First-principles data

Within DFT (r2SCAN), tetragonal Pd5AuIn4 [P4/mmm, tetragonal] (remark: metallic, and in good metals electrons carry most of the heat) is found to have a B/G ratio of 4.54, a longitudinal speed of sound of 3.97 km/s, a v_t of 1.64 km/s, an average sound velocity of 1.85 km/s, a θ_Debye of 214 K and a κ_L,min of 0.61 W m⁻¹ K⁻¹. hexagonal CuIn [P6/mmm, hexagonal] was studied in DFT (r2SCAN), where its unscreened intraband plasma energy equals 6.60 eV, its smallest principal Drude plasma energy ħω_p equals 6.31 eV, its position of the lowest plasmon resonance equals 12.12 eV, its LSPR quality factor −ε′/ε″ (λ = 633 nm) equals 0.54, its percentage of solar radiation absorbed by an opaque slab equals 26 % and its visible light transmission (VLT) through a 10 nm film equals 17 %. tetragonal Cs5Se3 [I4/m, tetragonal] was studied in r2SCAN+rVV10, where its heat of formation equals -1.3 eV atom⁻¹. rhombohedral SrScZn17 [R3m, rhombohedral] was studied in DFT (r2SCAN), where its spectral width of the indefinite-permittivity range equals 0.00 eV and its average imaginary part of the interband relative permittivity (800–2500 nm) equals 55. rhombohedral Sc4RuPt2 [R-3m, rhombohedral] was studied in DFT (r2SCAN), where its N(E_F) with SOC equals 0.53 per eV per atom and its cohesive energy per atom with spin-orbit coupling (SOC) equals 5.66 eV atom⁻¹. Within DFT (r2SCAN), trigonal RbNbMoO6 [P3, trigonal] is found to have a valence-band hole effective mass within the ab plane of 6.5 m_e and a m_h* (∥ c) of 10 m_e. cubic SrPd3B [Pm-3m, cubic] was studied in DFT (r2SCAN), where its interband contribution to ε_2 at 3 eV equals 5.9 and its interband contribution to ε_2 at 5 eV equals 3.7. rhombohedral CsRhTe2 [R-3m, rhombohedral] was studied in r2SCAN+rVV10 shifted to the HSE06 gap, where its refractive index at 589 nm (E ⊥ c) equals 4.18 and its refractive index along the c axis at 589 nm equals 3.35.